Simulation summary

MgTe2Zn (I-42d) was studied in HSEsol+SOC, where its cell volume V (16 atoms) equals 487.3 Å³. InMnNb (P6_3/mmc) was studied in MACE-MPA-0 (machine-learned potential), where its volume of the conventional unit cell equals 105.9 Å³ and its number of formula units Z equals 2. CsH2Na (Cmce) was studied in r2SCAN, where its unit cell volume (32 atoms) equals 791.0 Å³ and its volume per atom equals 24.72 Å³. Within PBE, HfSiN2O (Cm) is found to have a unit cell volume (Z = 4) of 290.2 Å³. HfNb6Mo2 (C2/m) was studied in PBEsol, where its unit cell volume equals 312.0 Å³, its number of atoms in the cell equals 18 and its volume per atom equals 17.33 Å³. B2C2Mg (Pnnm) was studied in PET-MAD-S 1.6 (machine-learned potential), where its unit-cell volume equals 92.34 Å³ and its number of atoms in the cell equals 10. Within r2SCAN+D3(BJ)-ATM, Ti3InS6 (R-3) is found to have a volume of the conventional unit cell (hexagonal axes) of 667.0 Å³, a number of atoms in the cell of 30 and a volume per atom of 22.23 Å³. Within r2SCAN+D3(BJ), Au4S4IBr3 (P1) is found to have a conventional cell volume of 310.8 Å³ and a number of formula units Z of 1. AlAs2CuZn (Pmmm) was studied in LDA, where its unit-cell volume equals 92.69 Å³, its number of formula units Z equals 1 and its volume per atom equals 18.54 Å³. GeSi2C3 (C2/m) was studied in PET-OMAD-S (machine-learned potential), where its conventional cell volume (24 atoms) equals 278.4 Å³. InPr2Pt2 (P4/mbm) was studied in PET-OMat-S (machine-learned potential), where its unit cell volume equals 245.4 Å³ and its number of atoms in the cell equals 10. CaPd7 (Fm-3m) was studied in MS2, where its conventional cell volume equals 495.7 Å³ and its number of formula units Z equals 4.